Computed values

ZrOF$_2$ (space group Pnna) by r²SCAN → electric field gradient V$_{zz}$ at Zr 6.37 ×10²¹ V/m², η$_Q$(Zr) 0.74, size of the Zr NMR quadrupolar coupling C$_Q$ 27.1 MHz, max. NQR freq. (Zr) 7.49 MHz, electric field gradient V$_{zz}$ at O 1.20 ×10²¹ V/m², η$_Q$(O) 0.82
Ca$_2$ZrRuO$_6$ (space group P2$_1$/c) by r²SCAN → second-order elastic constant C$_{44}$ 80.4 GPa, second-order elastic constant C$_{55}$ 66.3 GPa, second-order elastic constant C$_{66}$ 102 GPa, second-order elastic constant C$_{15}$ 3.7 GPa, second-order elastic constant C$_{25}$ -9.1 GPa, second-order elastic constant C$_{35}$ 9.3 GPa
C15H11FO (space group Cc) by r2SCAN+rVV10 → formation energy from the elements -0.12 eV atom⁻¹
Ba$_4$CaMg (space group P4/mmm), (100)-oriented surface, outermost layer a half-occupied layer of Ba$_2$Mg, subsurface Ba$_2$Ca by r²SCAN → change in distance of the outermost Ba atoms from the slab midplane on relaxation -0.10 angstrom, change in distance of the outermost Mg atoms from the slab midplane on relaxation -0.22 angstrom
Pb$_2$PdCl$_6$ (space group P2$_1$/c), electrons in the conduction band by r2SCAN+SOC (remark: The undoped crystal's own electrons and holes change the coefficient by 10 μV/K or more up to 10¹⁸ per cm³ at 900 K, and the second set's often at heavier doping and lower temperature too. Those values hang on the gap, and on giving electrons and holes the same relaxation time. r2SCAN usually makes a gap too narrow. HSE06 gives these bands a gap of 2.83 eV; The electrons are so heavy that they may hop rather than move in bands, which the calculation assumes) → thermoelectric power at 600 K and a carrier density of 1e+18 cm⁻³ -771 μV/K, thermoelectric power at 600 K and a carrier density of 1e+19 cm⁻³ -572 μV/K, thermoelectric power at 600 K and a carrier density of 1e+20 cm⁻³ -373 μV/K, thermoelectric power at 600 K and a carrier density of 1e+21 cm⁻³ -168 μV/K
Dy$_3$AlC (space group Pm$\bar{3}$m), electrons in the conduction band by HSE06 → thermoelectric power at 300 K and a carrier density of 1e+18 cm⁻³ -29 μV/K, thermoelectric power at 300 K and a carrier density of 1e+19 cm⁻³ -31 μV/K, thermoelectric power at 300 K and a carrier density of 1e+20 cm⁻³ -42 μV/K, thermoelectric power at 300 K and a carrier density of 1e+21 cm⁻³ -29 μV/K
cubic ZrO$_2$(111)/LaBr$_3$(10$\bar{1}$0) by r2SCAN+rVV10 with HSE06 band edges → valence band offset of ZrO$_2$ with respect to LaBr$_3$ 0.01 eV, conduction band offset of ZrO$_2$ with respect to LaBr$_3$ 0.60 eV
Rh$_3$In$_2$S$_2$ (space group R$\bar{3}$m) by r²SCAN → Drude plasma frequency 3.06 eV, √⟨v_F²⟩ 3.73 ×10⁵ m/s, ρ$_{0λ}$ product 20.4 ×10⁻¹⁶ Ω m², smallest intraband plasma frequency 3.05 eV, largest principal value of ω$_p$ 3.07 eV, ρλ product along the best axis 20.0 ×10⁻¹⁶ Ω m²
VSe (space group P6$_3$/mmc), -1.6% (0001) biaxial strain by r²SCAN (remark: not the ground state) → out-of-plane strain ε$_⊥$ for the (0001) orientation 1.314 %
La$_4$RhSi$_3$ (space group Pmm2) by r²SCAN → ρλ product along the least favorable axis 78.0 ×10⁻¹⁶ Ω m², spin polarisation of the current 6 %
4H-ZnSe (space group P63mc), at 300 K by r²SCAN → lattice thermal conductivity κ$_L$ of an individual 100 nm crystallite along the a axis 7.3 W/m-K, grain-interior phonon thermal conductivity parallel to b at 100 nm grain size 7.3 W/m-K, lattice thermal conductivity κ$_L$ of an individual 100 nm crystallite along the c axis 6.3 W/m-K
AuCl$_3$ (space group P2$_1$/c) by rev-vdW-DF2 → average electron effective mass 1.77 m₀
BaHf2O5 (space group C2/m), O vacancy, site 4i at 0.3 0 0.62 by HSE06 (remark: further charges may be stable) → (+/2+) double donor level above the valence band 3.54 eV, (+/2+) double donor level below the conduction band 1.57 eV, (0/+) donor level above the valence band 4.35 eV, (0/+) donor level below the conduction band 0.76 eV
Pd2Si (space group I4/mmm) by r²SCAN → critical temperature T$_c$ (Coulomb pseudopotential μ* = 0.10) 0.00 K, critical temperature T$_c$ (Coulomb pseudopotential μ* = 0.16) 0.00 K
RhZnGa (space group C2/m) by r²SCAN → density of states at the Fermi level 0.32 per eV per atom
Cs$_2$RbTlO$_3$ (space group C2/m) by r2SCAN+rVV10 → hole effective mass at 2° from the a axis 3.0 m₀, hole effective mass at 2 degrees from the direction perpendicular to the ab plane 6.5 m₀, m*$_h$,b 7.0 m₀
ScPd$_2$Au (space group P4/mmm) by PET-OMat-S (machine-learned potential) → B$_0$ 138 GPa
LaCuOSe (space group P4/nmm), V$_\text{O}$ by r2SCAN with HSE06 band edges (remark: further charges may be stable) → no-phonon line energy for electron trapping by the defect in charge state +2 1.78 eV, Franck-Condon shift d$_{FC}$ for capture of an electron by a center of charge +2 0.46 eV, mean phonon energy of the q → q − 1 electron-capture transition with q = +2 34 meV, lower bound on the Huang–Rhys factor S for electron capture in charge state +2 13.7, classical barrier for nonradiative electron capture in the +2 charge state 0.93 eV, emission peak energy for radiative electron capture in charge state +2 1.31 eV
Al$_2$GeS (space group I$\bar{4}$2d) by PET-OMAD-S (machine-learned potential) → elastic modulus C$_{44}$ 38.25 GPa, Hill-averaged Poisson ratio 0.295, longitudinal wave velocity of the polycrystalline aggregate 5.847 km s⁻¹, polycrystalline shear wave velocity 3.152 km s⁻¹, Debye temperature from elastic wave velocities 374.8 K
Ag$_2$W$_2$O$_7$ (space group P$\bar{1}$), Nb$_\text{W}$, lattice site 2i, frac. coords [0.23, 0.79, 0.05] by DD-RSH-CAM (remark: further charges may be stable) → (-/+) transition level above the valence band 0.97 eV, (-/+) transition level below the conduction band 3.01 eV
FeTaO$_4$ (space group C2/m) by PBEsol → maximum spin magnetic moment on a single atom 4.002 Bohr magnetons, 50th-percentile optical transition energy 5.384 eV [experimental value: FeTaO4 (P42/mnm): ordered moment = 2.96 μB (for Fe, 77 K)]
Sr2Pt6Zn3 (space group R-3c) by r2SCAN, with independent particles → imaginary refractive index k of the film at 365 nm 2.62, real part of the film's complex refractive index at 365 nm 2.31
NiCu$_3$ (space group Cmmm), (112)-oriented surface by r²SCAN → WF 4.74 eV
LiMgNiO$_3$ (space group Cm) by r2SCAN+U → mass per unit volume 4.43 g/cm3
Li$_4$MnSn$_2$Se$_7$ (space group Cc) by r2SCAN+rVV10 → computed band gap 1.84 eV
Ba$_3$NpZr$_2$O$_9$ (space group P$\bar{3}$m1) by r²SCAN → spacing between the uppermost valence band and the next one of like spin 0.00 eV
YPt$_2$In (space group P6$_3$/mmc) by r²SCAN → λ 0.44, Σλ_ν/λ for the three lowest phonon branches (ν = 1–3) 18 %, T$_c$ 0.39 K, anisotropic superconducting transition temperature 0.44 K, McMillan T$_c$ 0.45 K, Allen-Dynes superconducting critical temperature 0.46 K
La5Zn2Sn5 (space group C2/m) by r²SCAN → shear modulus μ 25.8 GPa, elastic modulus 66.9 GPa, ν 0.30, mass per unit volume 6.69 g/cm3, bulk modulus (K) 54.2 GPa, universal anisotropic index 2.4
SrIr$_2$Ge$_2$ (space group I4/mmm) by HSE06+SOC → Seebeck tensor component S$_{aa}$ at 300 K without doping -1 μV/K, Seebeck tensor component S$_{aa}$ at 600 K without doping -2 μV/K, Seebeck tensor component S$_{aa}$ at 900 K without doping -3 μV/K, intrinsic S$_{cc}$(300 K) 0 μV/K, intrinsic S$_{cc}$(600 K) 0 μV/K, intrinsic S$_{cc}$(900 K) -1 μV/K
CuPuCl$_4$ (space group C2/c) by r2SCAN+rVV10 shifted to the HSE06 gap → RI (long-wavelength limit) 1.84, high-frequency dielectric constant ε$_∞$ 3.40, index of refraction at 589 nm 1.89, Δn (long-wavelength limit) 0.111, birefringence value (Δn) at λ = 589 nm 0.126, constringence 20
Se2S (space group C2) by r2SCAN+rVV10 → volume per atom 26.1 Å³ per atom
MgLa$_2$ZrO$_6$ (space group R$\bar{3}$), (0001) in-plane biaxial strain of +1.5%, no out-of-plane cell relaxation by HSE06 → strong optical absorption onset E$_{onset}$ at 10 μm⁻¹ 6.530 eV, reflectivity at 589 nm 11.37 %, index of refraction at 589 nm 2.017, absorption index k at 589 nm 0.000, index of refraction at 193 nm 2.800, absorption index k at 193 nm 0.082